According to DFT-r2SCAN, orthorhombic intermetallic Sc$_{2}$Ag$_{3}$Ga$_{2}$ (Cmmm) has an electrons per atom (filled shells, Ga 4p) of 2.5 and a band centre from the Fermi level (filled shells, Ga 4p) of -3.23 eV. At the DFT-r2SCAN level, tetragonal intermetallic Ba$_{2}$SrPd$_{4}$Sn$_{3}$ (P$\bar{4}$m2) shows an electrons per atom (filled shells, Ba 5p) of 6.0, a band centre from the Fermi level (filled shells, Ba 5p) of -13.76 eV, an electrons per atom (filled shells, Pd 4d) of 9.5, a band centre from the Fermi level (filled shells, Pd 4d) of -2.95 eV, an electrons per atom (filled shells, Sn 5s) of 1.6 and a band centre from the Fermi level (filled shells, Sn 5s) of -7.33 eV.